Calculated properties

crystal, symmetry, method, remark, net magnetic moment [μB per formula unit]
MnRu3Al2, P4/mmm, OFR2, not the ground state, 2.21